Crystal, Space group, Theory, Result
Ag₂AlGa₄, R3̄m, r2SCAN, "ħω_p (intraband, unscreened) 7.75 eV; smallest principal value of unscreened ħω_p 5.71 eV; lowest-energy plasmon 12.58 eV; quasi-static Q_LSPR (−ε1/ε2) at 633 nm 0.92; opaque-surface solar absorptance α_sol 17 %; visible light transmission (VLT) through a 10 nm film 12 %"
Al₇CaZn₅, Imm2, r2SCAN, "ħω_p (intraband, unscreened) 6.20 eV; smallest principal value of unscreened ħω_p 6.00 eV; lowest-energy plasmon 14.13 eV; quasi-static Q_LSPR (−ε1/ε2) at 633 nm 1.2; opaque-surface solar absorptance α_sol 17 %; visible light transmission (VLT) through a 10 nm film 12 %"
AsSb₂TeY₄, P2/m, r2SCAN+rVV10, "ħω_p (intraband, unscreened) 3.62 eV; smallest principal value of unscreened ħω_p 3.55 eV; lowest-energy plasmon 0.96 eV; optical transparency window width ΔE above the plasmon 0.07 eV; opaque-surface solar absorptance α_sol 63 %; visible light transmission (VLT) through a 10 nm film 41 %"
AgBaCu, I4̄m2, r2SCAN, "ħω_p (intraband, unscreened) 3.47 eV; smallest principal value of unscreened ħω_p 3.05 eV; lowest-energy plasmon 7.36 eV; quasi-static Q_LSPR (−ε1/ε2) at 633 nm 0.73; opaque-surface solar absorptance α_sol 41 %; visible light transmission (VLT) through a 10 nm film 41 %"